Simulation summary

With PBEsol, we obtain for Co₄Fe (space group #166) a unit cell volume (hexagonal axes, 15 atoms) of 158.6 Å³.

Calculations on KLaO₆Zr₂ (space group #38) with PBE yield a unit cell volume of 290.2 Å³, a number of formula units Z of 2 and a volume per atom of 14.51 Å³.

Calculations on orthorhombic O₆Ta₂Zn with r²SCANh yield a cell volume (36 atoms) of 405.0 Å³.

With rVV10, we obtain for PtAu2Cu4 (space group I4/mmm) a unit cell volume (Z = 2) of 226.3 Å³.

Calculations on AgAuCs₃I (space group #139) with MACE-MPA-0+D3(BJ) (machine-learned potential) yield a unit cell volume of 1008 Å³ and a number of formula units Z of 4.

Calculations on Ga₃S₄Tl (space group #97) with PBEsol yield a unit cell volume of 344.3 Å³, a number of formula units Z of 2 and a volume per atom of 21.52 Å³.

Calculations on Ba₃O₄Sr (space group #160) with HSE06 yield a conventional cell volume (hexagonal axes) of 487.7 Å³ and a number of formula units Z of 3.

With PBEsol, we obtain for BaCdZnBi2 (space group Cmc21) a volume of the unit cell of 613.7 Å³ and a number of formula units Z of 4.